First-principles data

Calculations on ScHfB4 (P6/mmm) with PET-OMAD-S (machine-learned potential) yield a cell volume V of 58.72 Å³ and a number of atoms in the cell of 6.
Calculations on YSF (Pnma) with PET-MAD-S 1.6 (machine-learned potential) yield a cell volume V (12 atoms) of 246.2 Å³ and a volume per atom of 20.52 Å³.
With vdW-DF2, we obtain for AuBe5-type Ni5Zr (F-43m) a cell volume V (24 atoms) of 324.0 Å³.
With r²SCAN, we obtain for MgCa3Te4O16 (C2) a cell volume V of 606.4 Å³ and a number of formula units Z of 2.
Calculations on NiCoMn2 (P4/mmm) with GGA-PBEsol yield a cell volume V of 46.13 Å³ and a number of formula units Z of 1.
With r²SCAN+U+rVV10, we obtain for TiIBr (Pmn21) a cell volume V (12 atoms) of 373.8 Å³.
With r²SCAN+rVV10, we obtain for La2Mo2O9 (P1) a cell volume V (Z = 2) of 365.0 Å³.
Calculations on strontium orthogermanate (Sr2GeO4) (P21/c) with SevenNet-0 (machine-learned potential) yield a cell volume V of 432.9 Å³ and a number of atoms in the cell of 28.
Calculations on SnTiSr2O6 (P4/mmm) with GGA-PBE yield a cell volume V (Z = 1) of 130.7 Å³.
Calculations on CsNbP2O8 (C2/m) with r²SCAN yield a cell volume V (Z = 2) of 406.6 Å³.
Calculations on ScLi2O2F (P-3m1) with LDA yield a cell volume V (6 atoms) of 54.94 Å³.
Calculations on cesium strontium chloride (CsSrCl3) (Im-3) with r²SCAN yield a cell volume V of 1438 Å³ and a number of formula units Z of 8.
With r²SCAN, we obtain for Co3Fe2 (R-3m) a cell volume V (hexagonal axes, 15 atoms) of 169.7 Å³ and a volume per atom of 11.31 Å³.
Calculations on Zr3HfC (Pm-3m) with SCAN yield a cell volume V (Z = 1) of 97.26 Å³.
Calculations on In3Ce (Pm-3m) with BEEF-vdW yield a cell volume V of 108.5 Å³, a number of formula units Z of 1 and a volume per atom of 27.13 Å³.
Calculations on wurtzite ZnO (P63mc) with PET-OMat-S+D3(BJ) (machine-learned potential) yield a cell volume V (Z = 2) of 48.53 Å³.
Calculations on AuAgPd2 (P2/m) with EAM (force field) yield a cell volume V (Z = 1) of 62.87 Å³.
Calculations on Zn3BaLi4F12 (R32) with r²SCAN yield a cell volume V (hexagonal axes, 60 atoms) of 771.6 Å³.
With r²SCAN, we obtain for Zn8S5Se2Te (P3m1) a cell volume V of 342.0 Å³, a number of atoms in the cell of 16 and a volume per atom of 21.38 Å³.
With r²SCAN, we obtain for BiFeV (F-43m) a cell volume V of 204.4 Å³ and a number of atoms in the cell of 12.
With GGA-PBEsol, we obtain for MgGa2SiN4 (I-42m) a cell volume V of 175.5 Å³ and a number of formula units Z of 2.
Calculations on CuRu (P-6m2) with r²SCAN yield a cell volume V of 25.60 Å³, a number of atoms in the cell of 2 and a volume per atom of 12.80 Å³.
Calculations on copper silver sulfide (AgCuS) (Cmcm) with r²SCAN+rVV10 yield a cell volume V of 213.0 Å³ and a number of formula units Z of 4.
Calculations on Pd3Ti2 (Cmcm) with GGA-PBEsol yield a cell volume V (Z = 4) of 301.8 Å³ and a volume per atom of 15.09 Å³.